* Ba2Sn (Pnma): PET-OMAD-S (machine-learned potential) unit cell volume 501.5 Å³, number of formula units Z 4, volume per atom 41.79 Å³